Computed values

ZrAlSb [P4/nmm]; r2SCAN+rVV10; conventional cell volume (Z = 2) 131.3 Å³
intermetallic Ta₆TiRu [I4/mmm, no. 139]; GGA-PBEsol; unit cell volume 267.9 Å³; number of formula units Z 2
Be4Zn2S3Se3 [P3m1]; GGA-PBEsol; volume of the conventional unit cell 206.7 Å³; number of formula units Z 1; volume per atom 17.23 Å³
α-magnesium sesquicarbide; vdW-DF; cell volume 132.4 Å³; number of atoms in the cell 10
barium lutetium bismuth oxide Ba₂LuBiO₆ [R-3, no. 148]; MACE-MPA-0 (machine-learned potential); volume of the unit cell (hexagonal axes) 478.0 Å³; number of formula units Z 3; volume per atom 15.93 Å³
lutetium bismuth oxide LuBiO₄ [P2/c, no. 13]; r²SCAN; volume of the conventional unit cell 151.6 Å³; number of formula units Z 2
strontium zinc antimonide Sr₃Zn₂Sb₄ [C2/m, no. 12]; r2SCAN+rVV10; unit-cell volume 533.0 Å³; number of atoms in the cell 18
calcium scandium copper oxide Ca₂ScCuO₆ [Fm-3m, no. 225]; MS-PBEl; unit cell volume (Z = 4) 470.7 Å³
β-SbO2 [C2/c]; PW91; volume of the unit cell 323.5 Å³; number of atoms in the cell 24; volume per atom 13.48 Å³
silica (SiO₂) [Ima2, no. 46]; Tersoff (force field); cell volume 450.4 Å³; number of atoms in the cell 24
InGaSb2 [P3m1]; PET-OMAD-S (machine-learned potential); cell volume 126.2 Å³; number of formula units Z 1
F₅N₂P [P1, no. 1]; BEEF-vdW (remark: doubtful); unit-cell volume (Z = 1) 132.4 Å³
Ga₂GeS [I-42d, no. 122]; SOGGA11-X; unit-cell volume 360.2 Å³; number of formula units Z 4; volume per atom 22.51 Å³
KRh3PbS2 [R-3m]; r²SCAN; unit cell volume (hexagonal axes) 478.2 Å³; number of formula units Z 3
intermetallic Au₄CuIn₂Sn [Pmm2, no. 25]; GGA-PBE; unit cell volume 165.7 Å³; number of formula units Z 1
lanthanum copper iodide La₂Cu₂I [P-6m2, no. 187]; r²SCAN; conventional cell volume (Z = 1) 138.4 Å³